{"compound": "Ba1 O2 Zn1", "space_group": "P3₁21", "method": "DFT-r2SCAN", "remark": "signs depend on the cell's orientation", "piezoelectric stress coefficient (e11) [C/m²]": 0.73, "piezoelectric stress coefficient (e14) [C/m²]": 0.13}
{"compound": "Pr1 Te2 Tl1", "space_group": "R3̄m", "method": "r²SCAN+rVV10", "isochoric specific heat at 298 K [J/(g K)]": 0.164}
{"compound": "SrHf4N6", "space_group": "Cmcm", "method": "r²SCAN shifted to the HSE06 gap", "calculated onset above band gap [eV]": 0.13, "onset of direct absorption at 10 per μm [eV]": 2.61, "direct absorption at 589 nm [per μm]": 3.7, "efficiency of an ideal solar cell 0.5 μm thick by direct absorption [%]": 27.3}
{"compound": "Mg4P6N12Se", "space_group": "I-43m", "system": "holes", "method": "r²SCAN+SOC", "remark": "The holes are so heavy that they may hop rather than move in bands, which the calculation assumes", "Seebeck coefficient at 300 K (doping 1e+18 per cm³) [μV/K]": 802, "Seebeck coefficient at 300 K (doping 1e+19 per cm³) [μV/K]": 603, "Seebeck coefficient at 300 K (doping 1e+20 per cm³) [μV/K]": 406, "Seebeck coefficient at 300 K (doping 1e+21 per cm³) [μV/K]": 218}
{"compound": "C₁₆H₁₀CuN₁₂", "space_group": "P1̄", "method": "r²SCAN+rVV10", "electron density of states mass [m_e]": 12, "effective density of conduction states at 300 K [per cm³]": 1e+21, "distance to the next conduction band of its spin [eV]": 0.01, "distance to the conduction bottom of the other spin [eV]": 1.07, "hole mass [m_e]": 16, "hole density of states mass [m_e]": 8.8}
{"compound": "Ag1 Cr1 O4 Pd1", "space_group": "Imma", "method": "r²SCAN+U", "mean spins with what they induce (Cr) [μB]": 3}
{"compound": "S3 V1", "space_group": "P1̄", "method": "r²SCAN+rVV10", "magnetic moment [μB per atom]": 0.00}
{"compound": "α-Al2O3", "space_group": "R-3c", "system": "vacancy of O next to interstitial H", "method": "DFT-r2SCAN", "remark": "the atom fills the vacancy", "metastable transition level above valence band (+2/+1) [eV]": -0.61, "metastable transition level above valence band (+1/0) [eV]": 6.19}